Task: estimate the PBEsol result for the Ti-W-Re compound TiW₆Re₃ (space group P4/mmm).
Answer: ρ 18.57 g cm⁻³, energy above the convex hull of competing phases 38 meV per atom and total density of states (TDOS) at E_F 0.50 per eV per atom